We ran AM05 on ottemannite Sn2S3 (Pnma) and found that its unit cell volume (20 atoms) is 478.8 Å³. When trigonal B₅BiSc₃ (P3̄m1, no. 164) is calculated with r2SCAN meta-GGA, the unit cell volume is 235.4 Å³, the number of formula units Z is 2 and the volume per atom is 13.08 Å³. When TiSn2O4 (P42/mbc) is calculated with r2SCAN meta-GGA, the unit cell volume is 431.5 Å³ and the number of formula units Z is 4. When Re6BC2 (P63/mmc) is calculated with r2SCAN meta-GGA, the unit cell volume (Z = 2) is 209.9 Å³ and the volume per atom is 11.66 Å³. We ran r2SCAN meta-GGA on SrNiPdGa5 (Imm2) and found that its unit cell volume is 288.0 Å³ and its number of atoms in the cell is 16. We ran PET-MAD-S 1.6 (machine-learned potential) on rhombohedral As₇BIn₆ (R3m, no. 160) and found that its unit cell volume (hexagonal axes) is 1107 Å³, its number of formula units Z is 3 and its volume per atom is 26.36 Å³. When tetragonal ordered PbS₀.₅Se₀.₅ (P4/nmm, no. 129) is calculated with DFT (PBEsol), the unit cell volume (8 atoms) is 215.8 Å³. When trigonal FeNiRe (P3m1, no. 156) is calculated with DFT (PBEsol) (remark: not the ground state), the unit cell volume is 36.42 Å³ and the number of atoms in the cell is 3. When Hf3Ru2Ir (P4/mmm) is calculated with HSE06 hybrid DFT, the unit cell volume (6 atoms) is 102.2 Å³. When rhombohedral ordered In₀.₂Al₀.₈N (R3m, no. 160) is calculated with DFT (PBEsol), the unit cell volume (hexagonal axes, 30 atoms) is 342.5 Å³. When trigonal S₂TeY₂ (P3̄m1, no. 164) is calculated with DFT-LDA, the unit cell volume is 125.0 Å³ and the number of atoms in the cell is 5. We ran HSE06 hybrid DFT on cubic CdF₆In₂Mn (Fm3̄m, no. 225) (remark: not the ground state) and found that its unit cell volume (40 atoms) is 660.0 Å³ and its volume per atom is 16.50 Å³. When orthorhombic Hg₂SSnTe₂ (Imm2, no. 44) is calculated with PET-MAD-S 1.6 (machine-learned potential), the unit cell volume (Z = 2) is 328.6 Å³. We ran DFT (PBE) on rhombohedral Cu₂MgMn₃O₈ (R3̄m, no. 166) and found that its unit cell volume (hexagonal axes, 42 atoms) is 432.6 Å³. We ran DFT (PBEsol) on hexagonal Eu₆InZn (P6̄m2, no. 187) and found that its unit cell volume (Z = 1) is 240.4 Å³. When monoclinic Co₆NiPd₂ (C2/m, no. 12) is calculated with PET-OMat-S (machine-learned potential), the unit cell volume (18 atoms) is 214.8 Å³.